crystal & space group & method & remark & result \\
\hline
Zr2TiNi2Pd2As4 & Pm & r²SCAN + spin-orbit coupling & The undoped crystal's own electrons and holes change the coefficient by 10 μV/K or more up to 10²⁰ per cm³ at 300 K, up to 10²¹ at 600 K and up to 10²¹ at 900 K, and the second set's often at heavier doping and lower temperature too. Those values, of which some even have their sign reversed, hang on the overlap, and on giving electrons and holes the same relaxation time. r2SCAN can close a real gap. HSE06 gives these bands no gap & undoped electrical conductivity over relaxation time along the best-conducting direction at room temperature 21 ×10¹⁸ per Ω m s; undoped electrical conductivity over relaxation time along the best-conducting direction at 600 K 26 ×10¹⁸ per Ω m s; undoped electrical conductivity over relaxation time along the best-conducting direction at 900 K 33 ×10¹⁸ per Ω m s; σ/τ (no doping, second principal direction, T = 300 K) 15 ×10¹⁸ per Ω m s; σ/τ (no doping, second principal direction, T = 600 K) 20 ×10¹⁸ per Ω m s; σ/τ (no doping, second principal direction, T = 900 K) 23 ×10¹⁸ per Ω m s \\
Ta$_{3}$SBr$_{7}$ & Cm & HSE06 + spin-orbit coupling & - & undoped conductivity σ divided by scattering time τ at 900 K 0.00051 ×10¹⁸ per Ω m s \\
bulk Janus 3R-MoSeS & - & HSE06 + spin-orbit coupling & - & undoped conductivity σ divided by scattering time τ at 900 K 0.0030 ×10¹⁸ per Ω m s \\
NbCa$_{2}$N$_{3}$ & C2/c & r²SCAN + spin-orbit coupling & - & undoped conductivity σ divided by scattering time τ at 900 K 0.00092 ×10¹⁸ per Ω m s \\
AuLa$_{2}$As$_{2}$O & C2/m & r²SCAN + spin-orbit coupling & The undoped crystal's own electrons and holes change the coefficient by 10 μV/K or more up to 10¹⁹ per cm³ at 300 K, up to 10²⁰ at 600 K and up to 10²⁰ at 900 K, and the second set's often at heavier doping and lower temperature too. Those values, of which some even have their sign reversed, hang on the gap, and on giving electrons and holes the same relaxation time. r2SCAN usually makes a gap too narrow. HSE06 gives these bands a gap of 0.27 eV & undoped conductivity σ divided by scattering time τ at room temperature 0.26 ×10¹⁸ per Ω m s; undoped conductivity σ divided by scattering time τ at 600 K 2.1 ×10¹⁸ per Ω m s; undoped conductivity σ divided by scattering time τ at 900 K 5.1 ×10¹⁸ per Ω m s \\
Ru$_{3}$Nb$_{2}$Si$_{2}$ & R3m & HSE06 + spin-orbit coupling & - & σ$_{a}$/τ (undoped, 600 K) 0.016 ×10¹⁸ per Ω m s; σ$_{a}$/τ (undoped, 900 K) 0.26 ×10¹⁸ per Ω m s; c-axis electrical conductivity per relaxation time σ/τ of the undoped material at 600 K 0.014 ×10¹⁸ per Ω m s; c-axis electrical conductivity per relaxation time σ/τ of the undoped material at 900 K 0.23 ×10¹⁸ per Ω m s \\
Pd$_{2}$Ni$_{2}$Ti$_{2}$ZrAs$_{4}$ & Pm & r²SCAN + spin-orbit coupling & The undoped crystal's own electrons and holes change the coefficient by 10 μV/K or more up to 10²⁰ per cm³ at 300 K, up to 10²¹ at 600 K and up to 10²¹ at 900 K, and the second set's often at heavier doping and lower temperature too. Those values, of which some even have their sign reversed, hang on the overlap, and on giving electrons and holes the same relaxation time. r2SCAN can close a real gap. HSE06 gives these bands no gap & undoped electrical conductivity over relaxation time along the third principal axis at room temperature 6.7 ×10¹⁸ per Ω m s; undoped electrical conductivity over relaxation time along the third principal axis at 600 K 9.7 ×10¹⁸ per Ω m s; undoped electrical conductivity over relaxation time along the third principal axis at 900 K 12 ×10¹⁸ per Ω m s \\
CuAlGeSe4 & I-4 & r²SCAN + spin-orbit coupling & The undoped crystal's own electrons and holes change the coefficient by 10 μV/K or more up to 10¹⁸ per cm³ at 900 K, and the second set's often at heavier doping and lower temperature too. Those values hang on the gap, and on giving electrons and holes the same relaxation time. r2SCAN usually makes a gap too narrow. HSE06 gives these bands a gap of 1.95 eV & σ$_{a}$/τ (undoped, 600 K) 3.6e-05 ×10¹⁸ per Ω m s; σ$_{a}$/τ (undoped, 900 K) 0.0051 ×10¹⁸ per Ω m s; c-axis electrical conductivity per relaxation time σ/τ of the undoped material at 600 K 3.5e-05 ×10¹⁸ per Ω m s; c-axis electrical conductivity per relaxation time σ/τ of the undoped material at 900 K 0.0046 ×10¹⁸ per Ω m s \\
MgHgSe2 & Pmn21 & r²SCAN + spin-orbit coupling & The undoped crystal's own electrons and holes change the coefficient by 10 μV/K or more up to 10¹⁸ per cm³ at 900 K, and the second set's often at heavier doping and lower temperature too. Those values hang on the gap, and on giving electrons and holes the same relaxation time. r2SCAN usually makes a gap too narrow. HSE06 gives these bands a gap of 1.31 eV & σ$_{a}$/τ (undoped, 600 K) 0.0014 ×10¹⁸ per Ω m s; σ$_{a}$/τ (undoped, 900 K) 0.038 ×10¹⁸ per Ω m s; conductivity-to-relaxation-time ratio (undoped, b direction, 600 K) 0.00074 ×10¹⁸ per Ω m s; conductivity-to-relaxation-time ratio (undoped, b direction, 900 K) 0.022 ×10¹⁸ per Ω m s; c-axis electrical conductivity per relaxation time σ/τ of the undoped material at 600 K 0.00077 ×10¹⁸ per Ω m s; c-axis electrical conductivity per relaxation time σ/τ of the undoped material at 900 K 0.023 ×10¹⁸ per Ω m s \\
Li$_{2}$Sb & P$\bar{6}$2c & r²SCAN + spin-orbit coupling & The undoped crystal's own electrons and holes change the coefficient by 10 μV/K or more up to 10²¹ per cm³ at 300 K, up to 10²¹ at 600 K and up to 10²¹ at 900 K, and the second set's often at heavier doping and lower temperature too. Those values, of which some even have their sign reversed, hang on the overlap, and on giving electrons and holes the same relaxation time. r2SCAN can close a real gap. HSE06 gives these bands no gap & undoped conductivity σ divided by scattering time τ at room temperature 170 ×10¹⁸ per Ω m s; undoped conductivity σ divided by scattering time τ at 600 K 170 ×10¹⁸ per Ω m s; undoped conductivity σ divided by scattering time τ at 900 K 180 ×10¹⁸ per Ω m s \\
Cd4Te3Se & R3m & HSE06 + spin-orbit coupling & - & undoped conductivity σ divided by scattering time τ at 600 K 0.00036 ×10¹⁸ per Ω m s; undoped conductivity σ divided by scattering time τ at 900 K 0.012 ×10¹⁸ per Ω m s \\
Al$_{2}$Sr$_{3}$Ge$_{4}$ & C2/m & r²SCAN + spin-orbit coupling & The undoped crystal's own electrons and holes change the coefficient by 10 μV/K or more up to 10¹⁹ per cm³ at 300 K, up to 10²⁰ at 600 K and up to 10²⁰ at 900 K, and the second set's often at heavier doping and lower temperature too. Those values, of which some even have their sign reversed, hang on the overlap, and on giving electrons and holes the same relaxation time. r2SCAN can close a real gap. HSE06 gives these bands no gap & undoped electrical conductivity over relaxation time along the third principal axis at room temperature 2.0 ×10¹⁸ per Ω m s; undoped electrical conductivity over relaxation time along the third principal axis at 600 K 3.4 ×10¹⁸ per Ω m s; undoped electrical conductivity over relaxation time along the third principal axis at 900 K 5.3 ×10¹⁸ per Ω m s \\